Formula	Space group	System	Method	Remark	Result
sodalite-type Mg4N12P6S	-	-	HSE06	-	computed Eg^dir 6.45 eV; computed Eg (with SOC) 6.35 eV
cubic Rh3Ti	Pm-3m	-	HSE06	-	wavenumber of the lowest-lying optical phonon at the Brillouin zone centre (negative if imaginary) 171.8 cm^-1
monoclinic CRu2Si2Sr2	C2/m	-	r²SCAN	-	first-neighbor distance r(Ru–C) 1.87 Å; first-neighbor distance r(Ru–Si) 2.37 Å; first-neighbor distance r(Sr–C) 2.85 Å
UCoSn	P-62m	-	r²SCAN	-	U 6d PDOS at EF (states/eV/U atom) 0.24; U 5f PDOS at EF (states/eV/U atom) 0.79; Co 3d PDOS at EF (states/eV/Co atom) 0.30; Sn 5s PDOS at EF (states/eV/Sn atom) 0.010; Sn 5p PDOS at EF (states/eV/Sn atom) 0.092
YGe (001)/Bi (0001)	-	-	r2SCAN+rVV10	-	separation work 0.863 J/m²; shortest nearest-neighbour distance across the interface 2.99 Å; V_CPD -0.920 eV
trigonal AuCdLaSb2	P3m1	-	HSE06	-	wavenumber of the lowest-lying optical phonon at the Brillouin zone centre (negative if imaginary) 49.47 cm^-1
tetragonal AuMnPd2	P4/mmm	-	r2SCAN with spin–orbit coupling	-	μ₀M_spin 0.85 T
amorphous Co61Ti18Zr11Hf10	-	-	r²SCAN	a learned potential made the glass; this method failed its lab check	lattice thermal conductivity at 300 K 0.65 W/m·K
a-Nb0.76Ti0.24O2.38	-	-	r2SCAN+rVV10	a learned potential made the glass	high-frequency dielectric constant ε∞ 4.78; static dielectric constant 27.8
triclinic Hf2N2O	P1	point defect O_i, optimal growth conditions for forming the defect	r2SCAN with HSE06 band edges	further charges may be stable	formation energy in the -2 charge state with the Fermi level at the valence band maximum 5.46 eV
tetragonal BrCl4Cs2IRh	I4mm	-	PBEsol	-	ΔHf -1.2 eV per atom
P63/mmc Ti2AlN(0001) on Cmcm ZrSi2(010), fit 2	-	-	r2SCAN+rVV10	-	separation work 5.59 J/m²; shortest nearest-neighbour distance across the interface 2.57 Å; V_CPD -0.568 eV
PdS2/MoSeTe heterobilayer	-	-	r2SCAN+rVV10 with HSE06 band edges	-	CBO (PdS2 relative to MoSeTe) -0.536 eV
orthorhombic PtRh2Ti3	Cmmm	-	r²SCAN	-	ρ × λ (worst axis) 11.1 ×10⁻¹⁶ Ω m²
tetragonal Cu2MoPt3	P4/mmm	(101) surface, film thickness 10.7 Å	optB88-vdW	doubtful: it includes the strain energy of another functional's geometry	surface energy per unit area 2.3 J/m²
orthorhombic Ag3Pt2Y	Imm2	-	HSE06	-	ΔHf -0.5 eV per atom